Compound  Symmetry  System  Theory  Result
In2Pb2STe4  R3m  fixed Pb2Bi2STe4 cell  r²SCAN+rVV10  average nearest-neighbor distance 2.946 Å; mean In-site bond distance (CN = 6) 3.063 Å
GeO6Sr2V  Fm-3m  +2.25% shear deformation between [001] and [110]  r²SCAN  average nearest-neighbor distance 2.055 Å
Pt5Ru  P4/mmm  (101) surface plane, 8.0 Å thick film  r²SCAN  average nearest-neighbor distance 2.651 Å; z_max − z_min of the slab's atomic positions 6.931 Å; shortest interatomic distance 2.617 Å
rutile IrO2  -  +2.25% shear deformation between [100] and [001]  r²SCAN  average nearest-neighbor distance 1.959 Å; min. O–1NN distance 1.959 Å; longest O–neighbour distance in the first coordination sphere 1.999 Å